Crystal & Space group & Method & Result \\
\hline
Al₃Au₂RhZr₂Hf & No. 38 & r²SCAN & mean atoms-in-molecules (AIM) charge on Hf 1.72 e; mean atoms-in-molecules (AIM) charge on Zr 1.67 e; mean atoms-in-molecules (AIM) charge on Rh -3.61 e; mean atoms-in-molecules (AIM) charge on Au -2.92 e; mean atoms-in-molecules (AIM) charge on Al 1.47 e \\
lanthanum silver gold germanide La₂AgAuGe₂ & No. 156 & r²SCAN & plasma frequency 0.97 eV; RMS Fermi velocity 2.70 ×10⁵ m/s; product of resistivity and mean free path 188 ×10⁻¹⁶ Ω m²; lowest Drude plasma frequency 0.56 eV; maximum plasma frequency 1.12 eV; electrical resistivity times electron mean free path (ρ·λ) for transport along the best axis 144 ×10⁻¹⁶ Ω m² \\